With LDA, we obtain for the (11-20) facet of CaIrGaAl (R3m, No. 160) (t<sub>film</sub> = 17.1 Å) an electronic density of states near the Fermi level (within about 0.2 eV) of 0.543 states/eV per atom. With GGA-PBEsol, we obtain for the (110) facet of CaAgGa<sub>4</sub> (C2/m, No. 12) (t<sub>film</sub> = 10.2 Å) an electronic density of states near the Fermi level (within about 0.2 eV) of 0.408 states/eV per atom. With LDA, we obtain for HfPt<sub>2</sub>Ag (P4/mmm, No. 123) an electronic density of states near the Fermi level (within about 0.2 eV) of 0.269 states/eV per atom and a mean Fermi speed of 7.419 10⁵ m/s. Calculations on TiTaCu2 (P2/m) with OFR2 yield an electronic density of states near the Fermi level (within about 0.2 eV) of 0.778 states/eV per atom and a mean Fermi speed of 3.949 10⁵ m/s. Calculations on the (100) surface of Ti4Mo3 (C2/m) (9.5 Å film) with HSE yield an electronic density of states near the Fermi level (within about 0.2 eV) of 0.836 states/eV per atom. Calculations on Nb<sub>6</sub>Mg<sub>3</sub>Ag (Amm2, No. 38) (with the lattice vectors of Nb<sub>6</sub>AgHg<sub>3</sub>) with HSEsol+SOC yield an electronic density of states near the Fermi level (within about 0.2 eV) of 0.578 states/eV per atom. Calculations on WMnFeGa (F-43m, No. 216) with LDA yield an electronic density of states near the Fermi level (within about 0.2 eV) of 0.168 states/eV per atom and a mean Fermi speed of 3.061 10⁵ m/s. With LDA, we obtain for TiNbGa<sub>2</sub>As<sub>2</sub> (P4mm, No. 99) an electronic density of states near the Fermi level (within about 0.2 eV) of 0.476 states/eV per atom. With AM05, we obtain for Mn<sub>5</sub>Si (Cmmm, No. 65) (P = 2 GPa) an electronic density of states near the Fermi level (within about 0.2 eV) of 1.226 states/eV per atom, an electron spin polarization in an energy window around E<sub>F</sub> of 43.83 % and a maximum site-projected spin moment of 2.160 Bohr magnetons. With HISS, we obtain for Co4ZnGa3 (P4/mmm) an electronic density of states near the Fermi level (within about 0.2 eV) of 0.163 states/eV per atom, a Hill-averaged shear modulus G<sub>H</sub> of 121.5 GPa, a modulus of elasticity (Hill average) of 305.3 GPa, an elastic constant C<sub>11</sub> of 347.8 GPa, an elastic constant C<sub>12</sub> of 144.9 GPa and an elastic constant C<sub>13</sub> of 140.5 GPa. Calculations on Pb<sub>2</sub>CoSbO<sub>6</sub> (Fm-3m, No. 225) with mBEEF yield an electronic density of states near the Fermi level (within about 0.2 eV) of 0.512 states/eV per atom, an electron spin polarization in an energy window around E<sub>F</sub> of -99.14 % and a maximum site-projected spin moment of 2.973 Bohr magnetons. With AM05, we obtain for the (10-10) facet of Sr<sub>2</sub>Au<sub>3</sub>Ga<sub>6</sub> (P-62m, No. 189) (t<sub>film</sub> = 20.3 Å) an electronic density of states near the Fermi level (within about 0.2 eV) of 0.391 states/eV per atom. Calculations on FeB-type titanium monosilicide (Pnma, No. 62) with optB86b-vdW yield an electronic density of states near the Fermi level (within about 0.2 eV) of 0.309 states/eV per atom. With LDA, we obtain for molybdenum phosphide (P6<sub>3</sub>/mmc, No. 194) an electronic density of states near the Fermi level (within about 0.2 eV) of 0.425 states/eV per atom. Calculations on Ti<sub>2</sub>CSb (R-3m, No. 166) with SCAN+rVV10 yield an electronic density of states near the Fermi level (within about 0.2 eV) of 0.803 states/eV per atom and a mean Fermi speed of 4.034 10⁵ m/s. With SOGGA, we obtain for ZrCo2Sb2 (I4/mmm) an electronic density of states near the Fermi level (within about 0.2 eV) of 0.562 states/eV per atom, an electron spin polarization in an energy window around E<sub>F</sub> of -6.70 % and a maximum site-projected spin moment of 0.516 Bohr magnetons. With r2SCAN+SOC, we obtain for RuCu<sub>5</sub> (R32, No. 155) an electronic density of states near the Fermi level (within about 0.2 eV) of 0.747 states/eV per atom. With HISS, we obtain for PtCoO<sub>2</sub> (R-3m, No. 166) an electronic density of states near the Fermi level (within about 0.2 eV) of 0.051 states/eV per atom. With r²SCAN, we obtain for Ti<sub>2</sub>VNi<sub>3</sub> (R-3m, No. 166) (+1% strain applied along the [1-100] axis) an electronic density of states near the Fermi level (within about 0.2 eV) of 1.278 states/eV per atom, a strain energy of 0.945 meV/atom and an axial stress under uniaxial loading (tensile positive) of 2.317 GPa. With AM05, we obtain for V<sub>3</sub>Ta<sub>2</sub>Al (P4/mmm, No. 123) (with the lattice vectors of V<sub>3</sub>W<sub>2</sub>Al) an electronic density of states near the Fermi level (within about 0.2 eV) of 0.917 states/eV per atom. With mTASK, we obtain for W<sub>2</sub>CoAg (Pmm2, No. 25) (P = 8 GPa) an electronic density of states near the Fermi level (within about 0.2 eV) of 0.697 states/eV per atom and a mean Fermi speed of 3.683 10⁵ m/s. With AM05, we obtain for Hf<sub>2</sub>CrN<sub>3</sub> (Immm, No. 71) (-1.5% equibiaxial strain in (001)) an electronic density of states near the Fermi level (within about 0.2 eV) of 0.308 states/eV per atom, an electron spin polarization in an energy window around E<sub>F</sub> of -20.50 % and a maximum site-projected spin moment of 2.307 Bohr magnetons. With GGA-PBEsol, we obtain for the (010) facet of Sn<sub>6</sub>AsTe<sub>3</sub>S<sub>2</sub> (C2/m, No. 12) (t<sub>film</sub> = 6.4 Å) an electronic density of states near the Fermi level (within about 0.2 eV) of 0.273 states/eV per atom. Calculations on CuIr<sub>3</sub> (Cmmm, No. 65) (-2.4% strain applied along the [100] axis) with HSE yield an electronic density of states near the Fermi level (within about 0.2 eV) of 0.955 states/eV per atom, a mean Fermi speed of 4.648 10⁵ m/s, a strain energy of 8.794 meV/atom and an axial stress under uniaxial loading (tensile positive) of -9.000 GPa.